Computed values

Within r²SCAN, the (10-1) surface of Ba2Te7O16 (C2) is found to have a surface ionization energy of 5.7 eV. The (100) surface of tetragonal Ca₄As₂S (#122) (terminated by a half-occupied layer of Ca over 2 S, from the bulk band edges) was studied in r²SCAN, where its surface ionization energy equals 3.5 eV. The (101̄1) surface of rhombohedral MnBa₂B₆O₁₂ (#148) (terminated by O over O, from the bulk band edges) was studied in r²SCAN+U, where its surface ionization energy equals 5.4 eV. The (001) surface of orthorhombic TiLu₂O₅ (#62) (terminated by LuO over O, from the bulk band edges) was studied in HSE06, where its surface ionization energy equals 6.5 eV. Within r²SCAN+D3(BJ)-ATM, the (110) surface of orthorhombic AlGaNP (#26) (12.1 Å film) is found to have a surface ionization energy of 5.4 eV. Within HSE06, the (100) surface of orthorhombic LaOS (#64) (terminated by a half-occupied layer of S over La, from the bulk band edges) is found to have a surface ionization energy of 5.9 eV. The (100) surface of Rb4P2S6·6H2O (P21/c) (ending in half a plane of H over H, O, H, O, H, half a plane of H and Rb, from the bulk band edges) was studied in HSE06, where its surface ionization energy equals 5.0 eV. Within LDA, the (100) surface of monoclinic AlInCu₂S₂Se₂ (#5) (5.5 Å film) is found to have a surface ionization energy of 5.0 eV. Within HSE06, the (101) surface of MgCdTe2 (Pm) (ending in MgTe (out of MgCdTe2) over MgCdTe2, from the bulk band edges) is found to have a surface ionization energy of 5.2 eV. The (001) surface of monoclinic InKP₂O₇ (#14) (terminated by a half-occupied layer of O over O, from the bulk band edges) was studied in r²SCAN, where its surface ionization energy equals 7.7 eV. Within r²SCAN+rVV10, the (001) surface of monoclinic Na₂O₂·8H₂O (#15) (terminated by OH₂ (out of O₂H₃) over H, from the bulk band edges) is found to have a surface ionization energy of 5.2 eV. The (110) surface of tetragonal TiCoN₂ (#122) was studied in r²SCAN, where its surface ionization energy equals 3.6 eV.